According to DFT-r2SCAN, BaCoN (Pnma) has a theoretical energy band gap of 0.20 eV. According to PBEsol+DMFT, Ta₂Co (#140) has a largest local d moment surviving at long times in the paramagnet of 0.100 μ_B, an instantaneous d-shell moment (maximum over sites) of 1.434 μ_B and a quasiparticle mass renormalization of 1.076. At the DFT-r2SCAN level, YScS₃ (#62) shows an Y 4d electron count per atom (filled states) of 1.7, a Sc 3d electron count per atom (filled states) of 1.6, a S 3p electron count per atom (filled states) of 4.8 and a band center ε_3p − E_VBM of occupied S states of -2.23 eV. At the DFT-HSE06 level, holes trapped by the film itself in amorphous Al₂HfO₅ (remark: this method failed its lab check; a learned potential made the glass) shows a site-to-site standard deviation of the ε(+2/+1) transition level relative to the valence band maximum of 0.42 eV, a site-to-site standard deviation of the ε(+1/0) transition level relative to the valence band maximum of 0.22 eV and a site-to-site standard deviation of the ε(+2/0) transition level relative to the valence band maximum of 0.18 eV. At the DFT-HSE06 level, SrCrF₆ (#12) shows a theoretical Eg (direct) of 2.99 eV. According to DFT-r2SCAN, La2NiIr4As3 (P-4m2) has an Ir–As nearest-neighbor distance of 2.41 angstrom, a Ni–Ir nearest-neighbor distance of 2.46 angstrom and a La–Ir nearest-neighbor distance of 3.22 angstrom. According to DFT-HSE06, GaAlS₂Se (#8) (biaxially strained by +1% in the (100) plane) has a lowest zone-center optical phonon frequency (negative if imaginary) of 89.77 cm⁻¹. At the MACE-MPA-0 (machine-learned potential) level, Ti₇NbC₄ (#160) shows a lowest zone-center optical phonon frequency (negative if imaginary) of 171.4 cm⁻¹. According to r2SCAN+rVV10, Sb3AsTe6 (P21/m) has a m*h,b of 0.65 m_e, a hole mass 5° off [101] of 0.75 m_e and a hole mass 5° off [101̄] of 1.4 m_e. According to HISS, ordered Sn₀.₆Ge₀.₂Si₀.₂ (#160) has a V/N of 28.7 Å3/atom. At the r2SCAN+rVV10 level, C₉H₁₄N₄O₃ (#7) shows an electron effective mass of 5.50 m_e. According to SOGGA, PdAgSn (#129) (using the PdNiSn cell parameters) has a density of states N(E) averaged over approximately EF ± 0.2 eV of 0.383 states/eV per atom.